## TiWO5 [I-4]
r2SCAN+U results
formation energy from the elements: -2.62 eV/atom

## orthorhombic AuRbS2Zn [Cmme]
r²SCAN results
K0: 26 GPa

## orthorhombic MgPtSr [Pnma]
r²SCAN results
volume per atom: 24.0 A^3/atom

## monoclinic AsCuO4 [C2/c]
r²SCAN results
formation energy from the elements: -0.96 eV/atom